- Y-Fe-Zn compound YFe$_{4}$Zn$_{8}$ [I4/mmm, #139]: DFT (r2SCAN) unit cell volume 380.4 Å³, number of formula units Z 2
- Ga$_{4}$Te$_{2}$SeS [Cm, #8]: MACE-MPA-0+D3(BJ) (machine-learned potential) unit cell volume 420.5 Å³, number of formula units Z 2
- InAl$_{4}$P$_{2}$Sb$_{3}$ [R3m, #160]: PET-OMat-S (machine-learned potential) cell volume V (hexagonal axes) 819.2 Å³, number of atoms in the cell 30, volume per atom 27.31 Å³
- tin platinum telluride (SnPt$_{3}$Te$_{8}$) [P2/m, #10]: DFT (PBEsol) unit cell volume 305.9 Å³, number of atoms in the cell 12
- Co-Ga-Sn compound Co$_{3}$Ga$_{2}$Sn$_{2}$ [C2/m, #12]: DFT (PBEsol) (remark: doubtful: it relaxed to a cell whose proportions differ from the given one's by over 8%) cell volume V (14 atoms) 205.7 Å³
- copper iron iodide (CuFeI$_{4}$) [I-4, #82]: DFT (PBEsol) (remark: not the ground state) volume of the unit cell 409.1 Å³, number of formula units Z 2
- CPO$_{2}$NF$_{2}$ [I-4, #82]: r²SCAN+rVV10 volume of the conventional unit cell 772.2 Å³, number of atoms in the cell 56
- cesium scandium telluride (CsSc$_{3}$Te$_{4}$) [R-3m, #166]: r²SCAN+rVV10 unit cell volume (hexagonal axes) 719.3 Å³, number of atoms in the cell 24
- Ir$_{2}$Ni$_{2}$Cu$_{2}$AlGa$_{5}$ [I4mm, #107]: DFT (r2SCAN) cell volume V 311.4 Å³, number of formula units Z 2
- Zn$_{4}$SnGe$_{3}$N$_{8}$ [P1, #1]: DFT (PBEsol) unit cell volume 189.3 Å³, number of atoms in the cell 16
- zirconium silicate [Imm2, #44]: DFT (PBE) unit cell volume 583.5 Å³, number of formula units Z 4
- SrNiCuAs2 [I-4m2]: DFT (r2SCAN) cell volume V 184.0 Å³, number of atoms in the cell 10
- cadmium tin oxide (CdSnO$_{2}$) [P4mm, #99]: PBE+D3(BJ) (remark: doubtful) unit cell volume (Z = 1) 68.10 Å³
- Mg-Ti-Ni-Bi compound MgTiNi$_{2}$Bi$_{2}$ [R3m, #160]: PET-MAD-S 1.6 (machine-learned potential) unit-cell volume (hexagonal axes, Z = 3) 341.9 Å³
- Zr-Ni-Ru-Ga compound Zr$_{3}$NiRu$_{2}$Ga$_{3}$ [P-62m, #189]: DFT (r2SCAN) unit cell volume 147.8 Å³, number of atoms in the cell 9
- BeHg2MgTe4 [I-4]: hybrid DFT (HSE06) cell volume V (Z = 2) 497.4 Å³
- Cu2HgSiSe4 [I-42m]: PET-OMAD-S (machine-learned potential) unit-cell volume 352.2 Å³, number of formula units Z 2
- La-Y-In compound La$_{2}$YIn [I4/mmm, #139]: DFT (r2SCAN) volume of the unit cell 250.3 Å³, number of atoms in the cell 8
- half-Heusler ZrCoBi: r²SCAN+rVV10 cell volume V 234.0 Å³, number of atoms in the cell 12
- NaTlCr2Cl6 [R3]: r²SCAN+rVV10 unit cell volume (hexagonal axes, 30 atoms) 687.0 Å³
- Sc-Rh-Cu compound ScRhCu$_{2}$ [I4/mmm, #139]: DFT (r2SCAN) unit-cell volume 112.0 Å³, number of formula units Z 2
- HgZn$_{3}$S$_{2}$Se$_{2}$ [Pmm2, #25]: rSCAN unit cell volume 180.5 Å³, number of atoms in the cell 8, volume per atom 22.57 Å³
- Mg-La-Ag compound MgLa$_{2}$Ag [Fm-3m, #225]: PBEsol+SOC unit cell volume (Z = 4) 449.1 Å³
- lanthanum silver vanadium oxide (LaAgVO$_{4}$) [P4/nmm, #129]: PBE+U unit-cell volume (Z = 2) 197.1 Å³
- ZrIrPtNi [Pmmm]: r²SCAN+rVV10 unit-cell volume (4 atoms) 59.34 Å³
- Co-Ag-Ti-Al compound CoAg$_{3}$TiAl$_{3}$ [P2, #3]: DFT (PBEsol) volume of the conventional unit cell 120.9 Å³, number of formula units Z 1, volume per atom 15.11 Å³
- potassium gold fluoride (K$_{2}$AuF) [R-3m, #166]: vdW-DF2 volume of the conventional unit cell (hexagonal axes) 339.8 Å³, number of atoms in the cell 12, volume per atom 28.31 Å³
- half-Heusler LiAlSi: DFT (r2SCAN) cell volume (Z = 4) 207.0 Å³
- lanthanum yttrium ruthenium arsenide (LaYRu$_{4}$As$_{4}$) [C2/m, #12]: DFT (PBE) cell volume 367.3 Å³, number of atoms in the cell 20
- mercury manganese oxide (HgMnO$_{3}$) [R-3c, #167]: DFT (PBE) unit cell volume (hexagonal axes, 30 atoms) 327.0 Å³
- In6P2As3Sb [P3m1]: MS1 unit cell volume 346.5 Å³, number of atoms in the cell 12
- Sc$_{2}$NCl$_{2}$ [R-3m, #166]: r²SCAN+rVV10 volume of the conventional unit cell (hexagonal axes, Z = 3) 255.6 Å³, volume per atom 17.04 Å³